First-principles data

YRuRhSn (space group F-43m), 119Sn nuclear gamma resonance (NGR) spectrum by DFT-r2SCAN → isomeric shift of Sn referred to CaSnO$_{3}$ or SnO$_{2}$ 1.44 mm/s, ΔE$_{Q}$(Sn) 0.00 mm/s
SrCu$_{4}$Sn$_{2}$ (space group I4/mcm), 119Sn nuclear gamma resonance (NGR) spectrum by DFT-r2SCAN → isomeric shift of Sn referred to CaSnO$_{3}$ or SnO$_{2}$ 1.60 mm/s, ΔE$_{Q}$(Sn) 0.67 mm/s, Sn-site V$_{zz}$ -8.11 ×10²¹ V/m², asymmetry parameter η of the Sn EFG tensor 0.05